| crystal | symmetry | system | functional | remark | result |
|---|---|---|---|---|---|
| Ca5In4Ge | P4/mmm | - | DFT (r2SCAN) | - | atomic volume 27 Å^3/atom |
| HfMoN | P4/nmm | C substituting for N, 1 in 8 | BEEF-vdW | - | density of states within about 0.4 eV of the Fermi energy 0.437 states/eV per atom |
| Cl₄CuKPb | P2₁/m | - | r2SCAN+rVV10 | - | mean Bader atomic volume of potassium 21.1 Å3; mean Bader atomic volume of lead 23.1 Å3; mean Bader atomic volume of copper 13.3 Å3; mean Bader atomic volume of chlorine 29.6 Å3 |
| CuHf₄Mn | P4/mmm | - | DFT (r2SCAN) | metallic, and in good metals electrons carry most of the heat | Pugh's ratio B/G 1.86; longitudinal wave velocity 3.93 km s⁻¹; transverse speed of sound 2.20 km s⁻¹; Debye sound velocity v_D 2.45 km s⁻¹; T_D 272 K; minimal lattice thermal conductivity (k_min) 0.65 W/(m K) |